ScIn3S6 [R3] was studied in a photovoltaic cell's simulation (drift-diffusion, with HSE06's gap and AMSET on r2SCAN's bands), where its cell efficiency under the laser at 638 nm equals 0.00 %.